With DFT (r2SCAN), we obtain for La2In (Pnma) a states at the Fermi level per eV per atom of its element (La 5d) of 1.10, a states at the Fermi level per eV per atom of its element (La 4f) of 0.10, a states at the Fermi level per eV per atom of its element (In 5s) of 0.022 and a states at the Fermi level per eV per atom of its element (In 5p) of 0.35.

Calculations on Ca2Pt4Ge3 (Cmce) with DFT (r2SCAN) yield a states at the Fermi level per eV per atom of its element (Ca 3d) of 0.29, a states at the Fermi level per eV per atom of its element (Pt 5d) of 0.30, a states at the Fermi level per eV per atom of its element (Ge 4s) of 0.083 and a states at the Fermi level per eV per atom of its element (Ge 4p) of 0.41.

With DFT (r2SCAN), we obtain for La2MgAg3Ga4 (P-4m2) a states at the Fermi level per eV per atom of its element (La 5d) of 0.89, a states at the Fermi level per eV per atom of its element (La 4f) of 0.094, a states at the Fermi level per eV per atom of its element (Ag 4d) of 0.085, a states at the Fermi level per eV per atom of its element (Ga 4s) of 0.039 and a states at the Fermi level per eV per atom of its element (Ga 4p) of 0.55.

Calculations on Au3Bi5Sb (P31m) with r²SCAN+rVV10 yield a states at the Fermi level per eV per atom of its element (Au 5d) of 0.098, a states at the Fermi level per eV per atom of its element (Bi 6s) of 0.030, a states at the Fermi level per eV per atom of its element (Bi 6p) of 0.58, a states at the Fermi level per eV per atom of its element (Sb 5s) of 0.039 and a states at the Fermi level per eV per atom of its element (Sb 5p) of 0.57.

With DFT (r2SCAN), we obtain for Sr2Ir3CuGe4 (P-4m2) a states at the Fermi level per eV per atom of its element (Sr 4d) of 0.46, a states at the Fermi level per eV per atom of its element (Ir 5d) of 0.64, a states at the Fermi level per eV per atom of its element (Cu 3d) of 0.13, a states at the Fermi level per eV per atom of its element (Ge 4s) of 0.046 and a states at the Fermi level per eV per atom of its element (Ge 4p) of 0.44.

Calculations on MgRh3B (Amm2) with DFT (r2SCAN) yield a states at the Fermi level per eV per atom of its element (Rh 4d) of 1.02 and a states at the Fermi level per eV per atom of its element (B 2p) of 0.13.

With r²SCAN+U, we obtain for Sr3Ca5Mn3Fe5O24 (P1) a states at the Fermi level per eV per atom of its element (Sr 4d) of 0.005, a states at the Fermi level per eV per atom of its element (Ca 3d) of 0.005, a states at the Fermi level per eV per atom of its element (Mn 3d) of 0.089, a states at the Fermi level per eV per atom of its element (Fe 3d) of 0.15 and a states at the Fermi level per eV per atom of its element (O 2p) of 0.14.

With r²SCAN+rVV10, we obtain for In3BiTe (P21/m) a states at the Fermi level per eV per atom of its element (In 5s) of 0.012, a states at the Fermi level per eV per atom of its element (In 5p) of 0.008, a states at the Fermi level per eV per atom of its element (Bi 6s) of 0.003, a states at the Fermi level per eV per atom of its element (Bi 6p) of 0.037, a states at the Fermi level per eV per atom of its element (Te 5s) of 0.001 and a states at the Fermi level per eV per atom of its element (Te 5p) of 0.017.

Calculations on AuIn2Se4 (I-4) with r²SCAN+rVV10 yield a states at the Fermi level per eV per atom of its element (Au 5d) of 1.09, a states at the Fermi level per eV per atom of its element (In 5s) of 0.017, a states at the Fermi level per eV per atom of its element (In 5p) of 0.069 and a states at the Fermi level per eV per atom of its element (Se 4p) of 0.98.

Calculations on Sc4V2Zn3C3 (C2/c) with DFT (r2SCAN) yield a states at the Fermi level per eV per atom of its element (Sc 3d) of 0.57, a states at the Fermi level per eV per atom of its element (V 3d) of 0.99, a states at the Fermi level per eV per atom of its element (Zn 3d) of 0.010 and a states at the Fermi level per eV per atom of its element (C 2p) of 0.10.

Calculations on Sr2MnPd4Ge3 (P-4m2) with DFT (r2SCAN) yield a states at the Fermi level per eV per atom of its element (Sr 4d) of 0.39, a states at the Fermi level per eV per atom of its element (Mn 3d) of 0.20, a states at the Fermi level per eV per atom of its element (Pd 4d) of 0.25, a states at the Fermi level per eV per atom of its element (Ge 4s) of 0.036 and a states at the Fermi level per eV per atom of its element (Ge 4p) of 0.61.

With DFT (r2SCAN), we obtain for Sc5Zn24 (I-43m) a states at the Fermi level per eV per atom of its element (Sc 3d) of 0.86 and a states at the Fermi level per eV per atom of its element (Zn 3d) of 0.007.

Calculations on YIr2PdB (P4/mmm) with DFT (r2SCAN) yield a states at the Fermi level per eV per atom of its element (Y 4d) of 0.046, a states at the Fermi level per eV per atom of its element (Ir 5d) of 0.12, a states at the Fermi level per eV per atom of its element (Pd 4d) of 0.19 and a states at the Fermi level per eV per atom of its element (B 2p) of 0.11.

Calculations on SrCaZn2 (P4/mmm) with DFT (r2SCAN) yield a states at the Fermi level per eV per atom of its element (Sr 4d) of 0.80, a states at the Fermi level per eV per atom of its element (Ca 3d) of 0.55 and a states at the Fermi level per eV per atom of its element (Zn 3d) of 0.005.

With r²SCAN+rVV10, we obtain for Pt2GaSe3 (P-3m1) a states at the Fermi level per eV per atom of its element (Pt 5d) of 0.17, a states at the Fermi level per eV per atom of its element (Ga 4s) of 0.078, a states at the Fermi level per eV per atom of its element (Ga 4p) of 0.30 and a states at the Fermi level per eV per atom of its element (Se 4p) of 0.14.

Calculations on Y5In3 (P6_3/mcm) with DFT (r2SCAN) yield a states at the Fermi level per eV per atom of its element (Y 4d) of 1.26, a states at the Fermi level per eV per atom of its element (In 5s) of 0.023 and a states at the Fermi level per eV per atom of its element (In 5p) of 0.90.

With DFT (r2SCAN), we obtain for Zr2ZnIn3 (Cmmm) a states at the Fermi level per eV per atom of its element (Zr 4d) of 0.84, a states at the Fermi level per eV per atom of its element (Zn 3d) of 0.008, a states at the Fermi level per eV per atom of its element (In 5s) of 0.023 and a states at the Fermi level per eV per atom of its element (In 5p) of 0.17.

Calculations on Pd8Ga2Ge (C2/m) with DFT (r2SCAN) yield a states at the Fermi level per eV per atom of its element (Pd 4d) of 0.24, a states at the Fermi level per eV per atom of its element (Ga 4s) of 0.083, a states at the Fermi level per eV per atom of its element (Ga 4p) of 0.34, a states at the Fermi level per eV per atom of its element (Ge 4s) of 0.079 and a states at the Fermi level per eV per atom of its element (Ge 4p) of 0.42.

With DFT (r2SCAN), we obtain for Y2MnGa8 (P4/mmm) a states at the Fermi level per eV per atom of its element (Y 4d) of 0.37, a states at the Fermi level per eV per atom of its element (Mn 3d) of 0.61, a states at the Fermi level per eV per atom of its element (Ga 4s) of 0.055 and a states at the Fermi level per eV per atom of its element (Ga 4p) of 0.20.

With DFT (r2SCAN), we obtain for Sc3ZrP3 (P213) a states at the Fermi level per eV per atom of its element (Sc 3d) of 0.93, a states at the Fermi level per eV per atom of its element (Zr 4d) of 1.35 and a states at the Fermi level per eV per atom of its element (P 3p) of 0.14.

Calculations on ZrNb4 (C2/m) with DFT (r2SCAN) yield a states at the Fermi level per eV per atom of its element (Zr 4d) of 1.25 and a states at the Fermi level per eV per atom of its element (Nb 4d) of 1.29.

With DFT (r2SCAN), we obtain for BaSrPdO4 (I4mm) a states at the Fermi level per eV per atom of its element (Ba 5d) of 0.025, a states at the Fermi level per eV per atom of its element (Sr 4d) of 0.019, a states at the Fermi level per eV per atom of its element (Pd 4d) of 0.61 and a states at the Fermi level per eV per atom of its element (O 2p) of 0.27.

With DFT (r2SCAN), we obtain for CoPd2S4 (Imma) a states at the Fermi level per eV per atom of its element (Co 3d) of 0.52, a states at the Fermi level per eV per atom of its element (Pd 4d) of 0.45 and a states at the Fermi level per eV per atom of its element (S 3p) of 0.41.

With DFT (r2SCAN), we obtain for Rh5In4Ga (P4/mmm) a states at the Fermi level per eV per atom of its element (Rh 4d) of 0.38, a states at the Fermi level per eV per atom of its element (In 5s) of 0.020, a states at the Fermi level per eV per atom of its element (In 5p) of 0.15, a states at the Fermi level per eV per atom of its element (Ga 4s) of 0.024 and a states at the Fermi level per eV per atom of its element (Ga 4p) of 0.13.